Calculated properties

formula & space group & theory & remark & result \\
\hline
Ag6W4S11 & P21/m & r2SCAN meta-GGA & - & net moment per formula unit 0.00 μB \\
Al4 Bi1 Sb3 & P-43m, no. 215 & r2SCAN+rVV10 & - & total magnetic moment 0.00 μB per formula unit \\
Co2 K1 O6 Sc1 & P4/mmm, no. 123 & DFT (PBEsol) & another spin order may be lower & magnetic moment per formula unit 2.54 μB \\
Lu1 Pd2 Zr1 & Fm-3m, no. 225 & r2SCAN meta-GGA & - & total magnetic moment 0.00 μB per formula unit \\
Ac2 O4 Zn1 & Cmce, no. 64 & r2SCAN meta-GGA & - & total spin moment per formula unit 0.00 μB \\
rock-salt CrN & - & WC & not the ground state & total magnetic moment 1.78 μB per formula unit \\
Ba4 Ni1 Pt3 Si4 & R3, no. 146 & r2SCAN meta-GGA & - & net moment per formula unit 0.00 μB \\
K3 Sb7 & P63mc, no. 186 & r2SCAN meta-GGA & - & magnetic moment 0.00 μB/formula unit \\